DFT results

crystal & space group & case & functional & result \\
\hline
SnCo3Sc2 & P6_3/mmc & - & r2SCAN+SOC & Co orbital magnetic moment (spin quantization axis along c) 0.067 μB; Sn orbital magnetic moment (spin quantization axis along c) 0.001 μB; orbital magnetic moment of cobalt with spins along the a axis 0.071 μB; orbital magnetic moment of tin with spins along the a axis 0.002 μB \\
Sc4MnMgS8 & R3m & - & HSE06 hybrid DFT & calculated minimum direct band gap 2.42 eV \\
RuSrO4Cl & P-1 & - & r2SCAN meta-GGA & E_above_hull 84 meV/atom; cohesive energy Ec 4.57 eV/atom; theoretical density 3.60 g/cc \\
Ir2Pd2CoNi3Si4 & Fmm2 & Fmm2 order & HSE06 hybrid DFT & calculated electronic band gap 0.00 eV \\